Formula	Symmetry	Method	Unit cell volume (16 atoms) [Å³]	Volume per atom [Å³]
Ag$_{2}$NiS$_{4}$V	P-42c	DFT (r2SCAN)	375.5	23.47